Calculated properties

r²SCAN+rVV10 predicts that MgTi3S6 (P-3m1) has a principal EFG component V_zz at the Mg site of -0.54 ×10²¹ V/m², an EFG asymmetry parameter η at the Mg site of 0.00, a modulus of the magnesium nuclear quadrupole coupling e²Qq/h of 2.61 MHz and a highest nuclear quadrupole resonance frequency of magnesium of 0.784 MHz.
r2SCAN gives La2Pt4AuP3 (P-4m2) a principal EFG component V_zz at the La site of 2.04 ×10²¹ V/m², a modulus of the lanthanum nuclear quadrupole coupling e²Qq/h of 10.2 MHz and a highest nuclear quadrupole resonance frequency of lanthanum of 2.18 MHz.
r2SCAN gives Ta2Y4Ge3C3 (#15) a principal EFG component V_zz at the Ta site of 12.9 ×10²¹ V/m², an EFG asymmetry parameter η at the Ta site of 0.21, a modulus of the tantalum nuclear quadrupole coupling e²Qq/h of 991 MHz and a highest nuclear quadrupole resonance frequency of tantalum of 211 MHz.
r2SCAN predicts that ordered Ag2In2.5Ga0.5 (#12) has a principal EFG component V_zz at the Ga site of -7.89 ×10²¹ V/m², an EFG asymmetry parameter η at the Ga site of 0.24, a modulus of the gallium nuclear quadrupole coupling e²Qq/h of 32.6 MHz and a highest nuclear quadrupole resonance frequency of gallium of 16.5 MHz.
r2SCAN predicts that the bismuth indium oxide BiInO3 (#148) has a principal EFG component V_zz at the Bi site of -14.9 ×10²¹ V/m², an EFG asymmetry parameter η at the Bi site of 0.00, a modulus of the bismuth nuclear quadrupole coupling e²Qq/h of 152 MHz, a highest nuclear quadrupole resonance frequency of bismuth of 25.4 MHz, a principal EFG component V_zz at the In site of 2.76 ×10²¹ V/m² and an EFG asymmetry parameter η at the In site of 0.00.
r²SCAN+U gives MnCu2AsO6 (#1) a principal EFG component V_zz at the Mn site of -1.20 ×10²¹ V/m², an EFG asymmetry parameter η at the Mn site of 0.97, a modulus of the manganese nuclear quadrupole coupling e²Qq/h of 9.55 MHz, a highest nuclear quadrupole resonance frequency of manganese of 2.54 MHz, a principal EFG component V_zz at the As site of 3.38 ×10²¹ V/m² and an EFG asymmetry parameter η at the As site of 0.57.
r2SCAN predicts that the La-Sc-Ag compound La4ScAg3 (#47) has a principal EFG component V_zz at the Sc site of -2.64 ×10²¹ V/m², an EFG asymmetry parameter η at the Sc site of 0.42, a modulus of the scandium nuclear quadrupole coupling e²Qq/h of 14.1 MHz and a highest nuclear quadrupole resonance frequency of scandium of 2.96 MHz.
r2SCAN predicts that Sc8NSe4S3 (#166) has a principal EFG component V_zz at the N site of -0.03 ×10²¹ V/m², a principal EFG component V_zz at the S site of 1.64 ×10²¹ V/m², an EFG asymmetry parameter η at the S site of 0.76, a modulus of the sulfur nuclear quadrupole coupling e²Qq/h of 2.75 MHz and a highest nuclear quadrupole resonance frequency of sulfur of 1.50 MHz.